Computed values

We ran DFT-r2SCAN on orthorhombic ordered TaAlGe0.5Si0.5(113) surface [Amm2, orthorhombic] and found that its surface energy γ is 1.52 J m⁻².
When CaInPuBr6 [P-31c] is calculated with r2SCAN+rVV10 shifted to the HSE06 gap, the refractive index extrapolated to infinite wavelength is 1.86, the high-frequency dielectric constant ε∞ is 3.44, the n(589 nm) is 1.91, the Δn (long-wavelength limit) is 0.023, the birefringence value (Δn) at λ = 589 nm is 0.025 and the direct absorption onset at α = 1 μm⁻¹ is 2.85 eV.
When orthorhombic LaZrSb3 [Pbcm, orthorhombic] is calculated with r2SCAN+rVV10, the N(EF) is 0.42 per eV per atom.
When a (100)-oriented surface of monoclinic Bi2O2Se (bismuth oxyselenide) [C2/c, monoclinic] (outermost layer Bi, subsurface O) is calculated with r2SCAN+rVV10, the Δz of surface Bi (positive away from the slab center) is -0.07 Å.
When cubic Ta4Fe7Si6 [Im-3m, cubic] is calculated with DFT-r2SCAN, the maximum spin moment within an atomic sphere is 1.57 Bohr magnetons and the altermagnetic stabilisation energy, min E_other − min EAM is -39 meV per magnetic atom.
When cubic Y8S7 [Fm-3m, cubic] is calculated with DFT-r2SCAN, the volume-normalized absorption cross section of a small nanosphere in water (400–700 nm) is 51 μm²/μm³ and the volume-normalized absorption cross section of a small nanosphere in water (700–1350 nm) is 5.2 μm²/μm³.
We ran r2SCAN+U on monoclinic KNiGa2(PO4)3·2H2O [C2/c, monoclinic] and found that its cv at 298 K is 0.681 J g⁻¹ K⁻¹.
We ran r2SCAN+rVV10, against HSE06's band edges on substitutional Zn on the Ga site (Zn_{Ga}) in orthorhombic BaGaF5 [P212121, orthorhombic] and found that its distance of the deepest charge transition level from the closer band edge is 3.65 eV, its EA − EV is 3.65 eV, its classical capture barrier is 1.66 eV and its acceptor-related emission peak energy is 3.31 eV.
We ran r2SCAN+rVV10 on orthorhombic CaHfS3 (calcium hafnium sulfide) [Pnma, orthorhombic] and found that its magnetic moment per atom is 0.00 Bohr magnetons per atom.
When RuIr6Ga [P4/mmm] is calculated with DFT-r2SCAN, the Ru 4d projected DOS at the Fermi level (states/eV per Ru atom) is 0.72, the Ir 5d projected DOS at the Fermi level (states/eV per Ir atom) is 0.57, the Ga 4s projected DOS at the Fermi level (states/eV per Ga atom) is 0.013 and the Ga 4p projected DOS at the Fermi level (states/eV per Ga atom) is 0.096.
We ran DFT-PBEsol on rhombohedral ordered In0.5Al0.5As0.75Sb0.25 [R3m, rhombohedral] (under uniaxial strain of +3% in the [1-100] direction, other dimensions fixed) and found that its E_strain is 6.723 meV/atom and its axial stress under uniaxial loading (tensile positive) is 2.692 GPa.
When tetragonal Mg2Sc2Co [I4/mmm, tetragonal] is calculated with PET-OMat-S (machine-learned potential), the heat of formation is -0.19 eV/atom.
When monoclinic C13H16O3 [P21, monoclinic] is calculated with DFT-HSE06, the calculated Eg is 4.88 eV.
We ran HISS on orthorhombic Zn2TaN3(100) surface [Cmc21, orthorhombic] (9.7 Å thick film) (remark: doubtful: it includes the strain energy of another functional's geometry) and found that its surface energy γ is 1.07 J m⁻².
We ran DD-PBE0 on orthorhombic POCl3 [Pmn21, orthorhombic] and found that its calculated Eg is 9.21 eV.
When tetragonal ScTiCu4Al2 [P4/mmm, tetragonal] is calculated with DFT-r2SCAN, the colour parameter L* is 70, the a* value is 6, the CIELAB yellow-blue coordinate b* is 2 and the C* (CIELAB color) is 7.
We ran DFT-r2SCAN on monoclinic Rh3AuGe4 [Pm, monoclinic] and found that its interband contribution to ε2 at 3 eV is 16 and its interband contribution to ε2 at 5 eV is 12.
We ran MS0 on Zn substituting for Ag in Na2AgCl3 [C2/m] (1 in 5) and found that its calculated largest eigenvalue gap in the neighborhood of the Fermi level is 1.605 eV and its calculated E_gap (HOMO-LUMO) is 0.617 eV.
We ran r2SCAN+rVV10 and r2SCAN on monoclinic Bi(HSeO3)(SeO3) [Cc, monoclinic] (remark: signs depend on the cell's orientation) and found that its e31 is 0.61 C/m², its e32 is 0.04 C/m², its e33 is 0.40 C/m² and its e35 is 0.34 C/m².
We ran r2SCAN+rVV10 with HSE06 band edges on P4/mmm FeNi(100) on Pnma MoO3(100) (remark: this method failed a lab check: a barrier's change between two metals on one substrate) and found that its Schottky barrier height for electrons is 0.259 eV and its Schottky barrier height for holes is 2.94 eV.
We ran r2SCAN with HSE06 band edges on O on As's site in Hf2RhIrAs2 [Pm] (site 1a at 0.88 0 0.63, in the growth that favours it most) (remark: further charges may be stable) and found that its formation energy (charge 0, Fermi level at VBM) is 5.50 eV and its formation energy (charge -1, Fermi level at VBM) is 5.62 eV.
When a (10-11)-oriented surface of rhombohedral Ba3(AsO4)2 (barium arsenate) [R-3m, rhombohedral] (outermost layer a half layer of Ba, subsurface Ba and O, from the bulk band edges) is calculated with DFT-HSE06, the surface ionisation energy is 5.61 eV.
When triclinic ordered Sb2Se0.75S2.25(01-1) surface [P-1, triclinic] (outermost layer 2 S, subsurface Se) is calculated with r2SCAN+rVV10, the position of filled surface states above the valence band edge is 0.12 eV and the mean of the two principal surface stresses (tension positive) is 0.2 N/m.
When rhombohedral In4NPAs2 [R3m, rhombohedral] (+1% [1-100] uniaxial strain) is calculated with DFT-r2SCAN, the lowest zone-center optical phonon frequency (negative if imaginary) is 35.29 1/cm.